Computed values

Yb2SbI [R-3m] / r²SCAN+rVV10 / cell volume per atom: 31.7 Å3/atom
NaSr6O6F [R-3] / r²SCAN / cell volume per atom: 16.9 Å3/atom
Sc2AgGa3 [P3m1] / HSE06 / cell volume per atom: 18.5 Å3/atom
Ba2CaV2O8 [R-3m] / r²SCAN / cell volume per atom: 15.0 Å3/atom
Y2Ag3 [I4/mmm] / r²SCAN / cell volume per atom: 22.3 Å3/atom
Mg4ZnCd3In4 [P-43m] / r²SCAN+SOC / cell volume per atom: 24.1 Å3/atom
In0.622Al0.378As [F-43m], random alloy / r²SCAN+rVV10 / cell volume per atom: 25.9 Å3/atom
Y4Rh3Ga [Pmm2] / r²SCAN / cell volume per atom: 21.8 Å3/atom
Rh3Sn [Pm-3m], no spin / r²SCAN / cell volume per atom: 15.1 Å3/atom
Hf2TaGe2 [P4/mbm] / r²SCAN / cell volume per atom: 17.8 Å3/atom
In3BN4 [P-43m], at p = 3 GPa / GGA-PBEsol / cell volume per atom: 12.2 Å3/atom
Nb2VGe2 [P4/mbm] / r²SCAN / cell volume per atom: 16.0 Å3/atom